formula  space group  functional  result
ZrHf<sub>2</sub>Se<sub>4</sub>Te<sub>2</sub>  P-3m1  SCAN+rVV10  cell volume (Z = 1) 243.7 Å³
HgMgO<sub>2</sub>  R-3m  r²SCAN+rVV10  cell volume (hexagonal axes, 12 atoms) 157.7 Å³
WLiNaO<sub>4</sub>  I-4  PBEsol  cell volume 227.9 Å³; number of formula units Z 2
InNb<sub>2</sub>C  R-3m  r2SCAN  cell volume (hexagonal axes, 12 atoms) 191.4 Å³
Ba2BeTiO5  Imm2  r2SCAN  cell volume (36 atoms) 475.6 Å³; volume per atom 13.21 Å³
Cu<sub>4</sub>Ag<sub>3</sub>Rh  P2/m  PBEsol  cell volume (Z = 1) 109.8 Å³; volume per atom 13.73 Å³
Cd<sub>2</sub>Au<sub>4</sub>La  I4/mmm  r2SCAN  cell volume (14 atoms) 291.2 Å³; volume per atom 20.80 Å³
MnNa<sub>5</sub>SbO<sub>6</sub>  P-31c  PBE+U  cell volume 376.0 Å³; number of formula units Z 2
Mg2PbCl6  P-31m  r2SCAN  cell volume 225.6 Å³; number of atoms in the cell 9
Sr<sub>5</sub>BaO<sub>6</sub>  C2/m  r2SCAN  cell volume (Z = 2) 428.4 Å³
Ga<sub>2</sub>Ni<sub>2</sub>MgY  P6/mmm  r2SCAN  cell volume 295.9 Å³; number of formula units Z 3; volume per atom 16.44 Å³
Hf2Ta2C3As  P63/mmc  PBEsol  cell volume (Z = 2) 208.2 Å³
Zr<sub>2</sub>Hf<sub>2</sub>O  Cmce  r2SCAN  cell volume (20 atoms) 374.0 Å³
Na<sub>3</sub>RbH<sub>4</sub>  Pm-3m  PBE  cell volume 146.0 Å³; number of formula units Z 1
ZrSnS4  Cmmm  PBE  cell volume 289.6 Å³; number of atoms in the cell 12; volume per atom 24.14 Å³
ThLaAs<sub>2</sub>S<sub>2</sub>  P4mm  PBE  cell volume (6 atoms) 138.8 Å³